Task: estimate the r2SCAN+rVV10 result for monolayer PdSe2 on Au(111).
Answer: ideal work of separation (unrelaxed) 0.803 J m⁻², vertical separation dz at the interface 2.535 angstrom, WF of the contact 5.295 eV and ΔE_vac on adding the sheet -0.588 eV

Q: What does r2SCAN+rVV10 give for ML MoSSe (Se side down) on an Al(110) electrode?
A: The ideal work of separation (unrelaxed) is 0.597 J m⁻², the vertical separation dz at the interface is 2.625 angstrom and the WF of the contact is 4.096 eV.

Q: What does r2SCAN+rVV10 give for ML WS2 on a NiTe2 electrode?
A: The ideal work of separation (unrelaxed) is 0.299 J m⁻², the vertical separation dz at the interface is 3.49 angstrom, the WF of the contact is 4.66 eV and the ΔE_vac on adding the sheet is 0.0114 eV.

Task: estimate the r2SCAN+rVV10 result for ML SnSe2 on a W(110) electrode (remark: the sheet didn't stay whole).
Answer: ideal work of separation (unrelaxed) 6.27 J m⁻², vertical separation dz at the interface 1.93 angstrom, WF of the contact 5.02 eV and ΔE_vac on adding the sheet 0.411 eV

Task: estimate the r2SCAN+rVV10 result for ML PdSe2 on an IrO2(110) electrode.
Answer: ideal work of separation (unrelaxed) 0.957 J m⁻², vertical separation dz at the interface 1.742 angstrom, WF of the contact 6.044 eV and ΔE_vac on adding the sheet -0.959 eV

Q: What does r2SCAN+rVV10 give for ML antimonene on a VTe2 electrode?
A: The ideal work of separation (unrelaxed) is 0.234 J m⁻², the vertical separation dz at the interface is 3.71 angstrom, the WF of the contact is 4.83 eV and the ΔE_vac on adding the sheet is -0.144 eV.

Task: estimate the r2SCAN+rVV10 result for ML SnSe on an AuIn2(111) electrode.
Answer: ideal work of separation (unrelaxed) 0.672 J m⁻², vertical separation dz at the interface 2.645 angstrom, WF of the contact 4.208 eV and ΔE_vac on adding the sheet -0.134 eV

Task: estimate the r2SCAN+rVV10 result for monolayer GaS on Cu(100).
Answer: ideal work of separation (unrelaxed) 0.698 J m⁻², vertical separation dz at the interface 2.29 angstrom, WF of the contact 4.65 eV and ΔE_vac on adding the sheet -0.510 eV

Q: What does r2SCAN+rVV10 give for ML PtTe2 on an Al(110) electrode?
A: The ideal work of separation (unrelaxed) is 0.842 J m⁻², the vertical separation dz at the interface is 2.521 angstrom and the WF of the contact is 4.176 eV.

Task: estimate the r2SCAN+rVV10 result for ML BiOBr on a HfN(100) electrode.
Answer: ideal work of separation (unrelaxed) 1.002 J m⁻², vertical separation dz at the interface 2.874 angstrom, WF of the contact 2.303 eV and ΔE_vac on adding the sheet 1.699 eV

Task: estimate the r2SCAN+rVV10 result for monolayer PdSe2 on PtTe2.
Answer: ideal work of separation (unrelaxed) 0.302 J m⁻², vertical separation dz at the interface 3.159 angstrom, WF of the contact 4.399 eV and ΔE_vac on adding the sheet 0.136 eV

Q: What does r2SCAN+rVV10 give for ML InSe on a Nb(100) electrode (remark: the sheet didn't stay whole)?
A: The ideal work of separation (unrelaxed) is 4.712 J m⁻², the vertical separation dz at the interface is 1.643 angstrom, the WF of the contact is 3.620 eV and the ΔE_vac on adding the sheet is 1.492 eV.

Task: estimate the r2SCAN+rVV10 result for ML Bi2Se3 on an AuIn2(111) electrode.
Answer: ideal work of separation (unrelaxed) 0.521 J m⁻², vertical separation dz at the interface 2.577 angstrom, WF of the contact 4.212 eV and ΔE_vac on adding the sheet 0.383 eV

Q: What does r2SCAN+rVV10 give for ML WSSe (Se side down) on an In(101) electrode?
A: The ideal work of separation (unrelaxed) is 0.392 J m⁻², the vertical separation dz at the interface is 3.351 angstrom, the WF of the contact is 3.901 eV and the ΔE_vac on adding the sheet is 0.788 eV.

Task: estimate the r2SCAN+rVV10 result for ML GeS on a Pt(110) electrode (remark: the sheet didn't stay whole).
Answer: ideal work of separation (unrelaxed) 3.712 J m⁻², vertical separation dz at the interface 1.472 angstrom, WF of the contact 5.429 eV and ΔE_vac on adding the sheet -1.120 eV

Q: What does r2SCAN+rVV10 give for ML TiS3 on a TiTe2 electrode?
A: The ideal work of separation (unrelaxed) is 0.286 J m⁻², the vertical separation dz at the interface is 3.51 angstrom, the WF of the contact is 5.01 eV and the ΔE_vac on adding the sheet is 0.105 eV.

Q: What does r2SCAN+rVV10 give for ML SnSe2 on a Ca2N electrode (remark: the sheet didn't stay whole)?
A: The ideal work of separation (unrelaxed) is 2.375 J m⁻², the vertical separation dz at the interface is 2.416 angstrom, the WF of the contact is 3.607 eV and the ΔE_vac on adding the sheet is 1.404 eV.

Task: estimate the r2SCAN+rVV10 result for ML SnSe on a Pt(111) electrode (remark: the sheet didn't stay whole).
Answer: ideal work of separation (unrelaxed) 1.89 J m⁻², vertical separation dz at the interface 2.31 angstrom, WF of the contact 5.86 eV and ΔE_vac on adding the sheet -1.63 eV

Q: What does r2SCAN+rVV10 give for monolayer SnSe2 on As(0001)?
A: The ideal work of separation (unrelaxed) is 0.388 J m⁻², the vertical separation dz at the interface is 2.70 angstrom, the WF of the contact is 4.61 eV and the ΔE_vac on adding the sheet is 0.488 eV.

Q: What does r2SCAN+rVV10 give for ML WSSe (Se side down) on an Ag(100) electrode?
A: The ideal work of separation (unrelaxed) is 0.653 J m⁻², the vertical separation dz at the interface is 2.79 angstrom and the WF of the contact is 4.34 eV.

Task: estimate the r2SCAN+rVV10 result for ML GeSe on a NiTe2 electrode.
Answer: ideal work of separation (unrelaxed) 0.387 J m⁻², vertical separation dz at the interface 3.283 angstrom, WF of the contact 4.636 eV and ΔE_vac on adding the sheet -0.081 eV

Task: estimate the r2SCAN+rVV10 result for ML MoSe2 on an Al(110) electrode.
Answer: ideal work of separation (unrelaxed) 0.546 J m⁻², vertical separation dz at the interface 2.678 angstrom and WF of the contact 4.094 eV

Q: What does r2SCAN+rVV10 give for ML GeS on a TiS2 electrode?
A: The ideal work of separation (unrelaxed) is 0.323 J m⁻², the vertical separation dz at the interface is 3.07 angstrom, the WF of the contact is 5.91 eV and the ΔE_vac on adding the sheet is -0.567 eV.

Q: What does r2SCAN+rVV10 give for monolayer GeS on VS2?
A: The ideal work of separation (unrelaxed) is 0.367 J m⁻², the vertical separation dz at the interface is 2.99 angstrom, the WF of the contact is 5.66 eV and the ΔE_vac on adding the sheet is -0.379 eV.